Calculated properties

With PBEsol, we obtain for As4 Bi2 Ca3 Sr3 (P-62m) a cell volume V of 367.0 Å³ and a number of formula units Z of 1.
With r²SCAN, we obtain for LuAlB2O6 (C2/c) a volume of the conventional unit cell (40 atoms) of 338.0 Å³.
With PET-OMat-S (machine-learned potential), we obtain for Ca2 Cu1 Ge3 Pd2 (Pm) a volume of the conventional unit cell of 158.7 Å³, a number of atoms in the cell of 8 and a volume per atom of 19.83 Å³.
Calculations on As1 Nb1 (I41md) with PBE yield a unit cell volume (8 atoms) of 141.4 Å³.